Simulation summary

tetragonal VTiBa2O6 [P4/mmm, tetragonal] was studied in PBE, where its volume of the conventional unit cell equals 127.1 Å³ and its number of atoms in the cell equals 10.
Within PBEsol, Be3MgSeTe3 [R3m] is found to have a volume of the unit cell (hexagonal axes, Z = 3) of 555.1 Å³ and a volume per atom of 23.13 Å³.
Within PBEsol, orthorhombic GaHgTiMg [Pmmm, orthorhombic] is found to have a conventional cell volume (4 atoms) of 69.64 Å³.
Within PBE, trigonal MoNbN2 [P-3m1, trigonal] is found to have a unit cell volume (Z = 4) of 167.6 Å³.
Within r²SCAN, orthorhombic Ag2SO2 [Fdd2, orthorhombic] is found to have a cell volume V (Z = 8) of 590.9 Å³ and a volume per atom of 14.77 Å³.
Within r²SCAN, monoclinic MgAgF5 [P21/m, monoclinic] is found to have a volume of the conventional unit cell of 202.2 Å³ and a number of formula units Z of 2.
trigonal Al5GaP5As [P3m1, trigonal] was studied in GFN1-xTB (tight binding), where its conventional cell volume (Z = 1) equals 259.9 Å³.
GaAlAsP [P3m1] was studied in MACE-MPA-0+D3(BJ) (machine-learned potential), where its volume of the unit cell (4 atoms) equals 86.08 Å³.